Calculated properties

- Pb2MgS3 (Immm, orthorhombic): HSE06 volume 24 Å³ per atom
- Ir2Cd2RbKCl12 (C2, monoclinic), uniaxial strain ∥ [100]: -1%: r²SCAN a-axis length 15.35 Å, unit cell dimension b 11.34 Å, lattice parameter c 6.555 Å, calculated density 3.716 g cm⁻³, average distance from each atom to its closest neighbor 2.479 Å, min. Rb–1NN distance 3.202 Å
- CrPSe3 (Pnma, orthorhombic): r²SCAN+rVV10 average QTAIM charge of Cr 1.24 e, average QTAIM charge of P 0.41 e, average QTAIM charge of Se -0.55 e
- La4O4Se3 (Amm2, orthorhombic): r²SCAN mh* along a 0.16 m_0, hole effective mass along b 9.1 m_0, c-axis hole effective mass 23 m_0
- AuCuTe2Se2 (P2/c, monoclinic): HSE06 theoretical direct band gap 0.66 eV, theoretical SOC-corrected band gap 0.26 eV, theoretical minimum vertical band gap in the presence of SOC 0.71 eV
- Al5Ni4Co (P4/mmm, tetragonal): r²SCAN C11 243 GPa, C12 147 GPa, C13 141 GPa, C33 253 GPa, C44 138 GPa, C66 140 GPa
- Cs3GdF6 (I4/m): r²SCAN average QTAIM charge of Cs 0.92 e, average QTAIM charge of Gd 2.30 e, average QTAIM charge of F -0.84 e
- SnS2 (Fd-3m, cubic), tin monovacancy: r²SCAN with HSE06 band edges unpaired-spin count for q = +4 0.00, unpaired-spin count for q = +2 0.00, unpaired-spin count for q = +1 1, unpaired-spin count for q = 0 0.00, unpaired-spin count for q = -2 0.00, unpaired-spin count for q = -4 0.00
- LiGaSe2O6 (I-42d, tetragonal): r²SCAN shifted to the HSE06 gap E_onset (direct absorption, α = 1/μm) 6.14 eV, theoretical energy difference ΔE (absorption onset minus band gap) 0.02 eV, E_onset (direct absorption, α = 10/μm) 6.22 eV, coefficient of direct absorption for 589 nm light 0.00 per μm, photovoltaic efficiency limit of a 0.5 μm film from direct optical transitions 0.0 %
- Mo2NbTaC2 (P3m1, trigonal): TPSS theoretical energy band gap 0.0 eV
- In4Pt2La5 (Pbam, orthorhombic): r²SCAN μ0M 0.014 T, degree of spin polarisation at the Fermi energy 6 %
- Ti13Sr2O22 (C2, monoclinic): r²SCAN+U magnetic moment per atom 0.0 Bohr magnetons per atom